Ag2CdVTe4 (space group I-42m), -1.5% uniaxial strain along [001], other dimensions held by PBEsol+DMFT → Sommerfeld coefficient γ 31.376 mJ/(mol K²)
TiAgAl (space group P63/mmc, No. 194), with the lattice vectors of TiPdAl by PBEsol+DMFT → Sommerfeld coefficient γ 8.244 mJ/(mol K²)
HfVPb3S10 (space group P3m1, No. 156) by PBEsol+DMFT → Sommerfeld coefficient γ 83.88 mJ/(mol K²)
La2Cr2C3 (space group C2/m, No. 12) by PBEsol+DMFT → Sommerfeld coefficient γ 11.648 mJ/(mol K²)
Ta2TiCN2 (space group Ama2, No. 40) by PBEsol+DMFT → Sommerfeld coefficient γ 6.114 mJ/(mol K²)
Zr6TiVN2 (space group Cm, No. 8) by PBEsol+DMFT → Sommerfeld coefficient γ 30.28 mJ/(mol K²)
B2 TiCo (space group Pm-3m, No. 221) by PBEsol+DMFT → Sommerfeld coefficient γ 10.818 mJ/(mol K²)
SrPd2AsP3 (space group Imm2, No. 44), -1.6% (010) biaxial strain by PBEsol+DMFT → Sommerfeld coefficient γ 2.653 mJ/(mol K²)
Na2CuSbS4 (space group Amm2, No. 38), +3% (001) biaxial strain by PBEsol+DMFT → Sommerfeld coefficient γ 9.792 mJ/(mol K²)
CaHgNi4 (space group F-43m, No. 216) by PBEsol+DMFT → Sommerfeld coefficient γ 38.544 mJ/(mol K²)
Ir2Co5 (space group R-3m, No. 166), +1.5% (0001) biaxial strain by PBEsol+DMFT → Sommerfeld coefficient γ 87.43 mJ/(mol K²)
BaSrFe2Co2P4 (space group C222), 1 + 1 superlattice by PBEsol+DMFT → Sommerfeld coefficient γ 12.89 mJ/(mol K²)
RhCo (space group I41/amd) by PBEsol+DMFT → Sommerfeld coefficient γ 20.12 mJ/(mol K²)
CoNi3Cu2, (0001)-oriented film, thickness ≈ 12 Å, Ru substituted for the outermost Ni by PBEsol+DMFT → Sommerfeld coefficient γ 76.62 mJ/(mol K²)
NiPtAuZn (space group P4/mmm, No. 123), 1/1 superlattice by PBEsol+DMFT → Sommerfeld coefficient γ 19.608 mJ/(mol K²)
Pt5Ni, (010) film, about 12 Å thick, with Ir for the outermost Pt by PBEsol+DMFT → Sommerfeld coefficient γ 27.834 mJ/(mol K²)
YRu2Zn3 (space group P6/mmm) by PBEsol+DMFT → Sommerfeld coefficient γ 11.442 mJ/(mol K²)
HfMo2Sn (space group P21/m, No. 11) by PBEsol+DMFT → Sommerfeld coefficient γ 7.228 mJ/(mol K²)
Co3Pt2Cu (space group C2/m) by PBEsol+DMFT → Sommerfeld coefficient γ 131.58 mJ/(mol K²)
Sr2NiCuSb2 (space group P-6m2), -2.4% biaxial strain in the (0001) plane by PBEsol+DMFT → Sommerfeld coefficient γ 7.038 mJ/(mol K²)
Co5Al4Pb (space group P4/mmm, No. 123) by PBEsol+DMFT → Sommerfeld coefficient γ 15.90 mJ/(mol K²)
Zr5Co (space group P4/mmm), +4.5% shear strain between [100] and [001] by PBEsol+DMFT → Sommerfeld coefficient γ 18.504 mJ/(mol K²)
TiP (space group Fm-3m) by PBEsol+DMFT → Sommerfeld coefficient γ 3.656 mJ/(mol K²)
RhCo4Ga5(110) (space group P4/mmm, No. 123), thickness t = 4.1 Å by PBEsol+DMFT → Sommerfeld coefficient γ 101.9 mJ/(mol K²)